Simulation summary

## SrCaRh<sub>4</sub>As<sub>4</sub> in P4/mmm, #123
r2SCAN meta-GGA results
unit cell volume: 191.9 Å³
number of formula units Z: 1